{"formula": "intermetallic Cu10AlCo", "sg": "P-62m, #189", "xc": "r²SCAN", "volume of the conventional unit cell [Å³]": 140.4, "number of atoms in the cell": 12, "volume per atom [Å³]": 11.70}